tetragonal Zr3GeO8 in I-42m / r2SCAN / Frohlich mass (hole): 2.3 m_e / Frohlich mass (electron): 1.5 m_e
cubic ordered Mg0.25Zn0.75S in P-43m / r2SCAN / Frohlich mass (hole): 0.92 m_e / Frohlich mass (electron): 0.22 m_e
triclinic AgAlSi3O8 in P-1 / r2SCAN / Frohlich mass (hole): 16 m_e / Frohlich mass (electron): 0.54 m_e
CaMg5S6 in C2/m / r2SCAN / Frohlich mass (hole): 1.1 m_e / Frohlich mass (electron): 0.45 m_e
orthorhombic ordered Mg0.5Zn0.5O in Pna2_1 / r2SCAN / Frohlich mass (hole): 2.9 m_e / Frohlich mass (electron): 0.32 m_e